Calculated properties

Formula & Symmetry & Case & Method & Remark & Result \\
\hline
CsSb2O4(PO4) & C2/m & - & r2SCAN meta-GGA & - & convex hull distance ΔE_hull 0.0 meV atom⁻¹; E_coh per atom 4.59 eV atom⁻¹; density 4.56 g/cm3; formation energy per atom including spin-orbit coupling -1.923 eV atom⁻¹ \\
orthorhombic InY3Se6 & Cmc2_1 & (021) face & r2SCAN+rVV10 & - & surface formation energy 0.67 J/m² \\
tetragonal AgLa5S8 & I-4 & (100) plane strained biaxially by -0.8% & DFT (PBEsol) & - & theoretical E_g 1.40 eV \\
triclinic Mo2RuTe4 & P1 & - & r2SCAN+rVV10 & - & formation energy E_f of the most favorable swap defect between two different elements -0.43 eV \\
La2ScPt7P3 & I-4m2 & - & r2SCAN meta-GGA & - & bare conduction-electron plasma energy E_p 3.02 eV; smallest principal value of unscreened ħω_p 1.92 eV; energy of the lowest-lying plasmon 14.09 eV; total solar absorptance of an opaque surface 49 %; T_vis of a 10 nm film 23 %; spectral extent of optical hyperbolicity 0.00 eV \\
HfSiO4(100) deposited on MgH2(110) & - & - & r2SCAN+rVV10 with HSE06 band edges & - & valence band step from MgH2 to HfSiO4 -2.19 eV; conduction band step from MgH2 to HfSiO4 0.22 eV \\
Li8CdTl3 & Cm & - & r2SCAN meta-GGA & - & interband imaginary permittivity ε″ at 0.5 eV 59; interband imaginary permittivity ε″ at 0.75 eV 34; interband imaginary permittivity ε″ at 1 eV 22; interband imaginary permittivity ε″ at 1.25 eV 16; interband imaginary permittivity ε″ at 1.5 eV 13; interband imaginary permittivity ε″ at 2 eV 8.6 \\
tetragonal Be2GeSiP4 & I-4 & - & r2SCAN meta-GGA & - & pressure dependence ∂ν_i/∂P of the highest-frequency vibration 10.3 cm-1/GPa; mode Grüneisen parameter γ(ω_max) 1.63; lowest mode Grüneisen constant from 50 cm-1 upwards -0.5; bulk modulus 95 GPa \\
monoclinic Mg2Sr2Sb3 & C2/m & 300 K & r2SCAN+rVV10 & - & median phonon mean free path for heat conduction 24 nm; median heat-carrier speed 1.9 km s⁻¹; median τ of heat-carrying phonons 12 ps \\
cubic Cu16Mg6Si7 & Fm-3m & - & r2SCAN meta-GGA & - & rms atomic displacement of magnesium per Cartesian direction at 0 K 0.060 Å; rms atomic displacement of copper per Cartesian direction at 0 K 0.044 Å; rms atomic displacement of silicon per Cartesian direction at 0 K 0.049 Å \\
orthorhombic Mo2TiGe6 & C222 & neutral Mo vacancy defect (VMo), 36-atom host supercell, chemical potentials taken from the elemental phases & optB88-vdW & doubtful: it includes the strain energy of another functional's geometry & E_form 1.29 eV \\
monoclinic osmium disilicide & C2/m & - & r2SCAN meta-GGA & - & ⟨q_Bader⟩(Os) -1.44 e; ⟨q_Bader⟩(Si) 0.72 e \\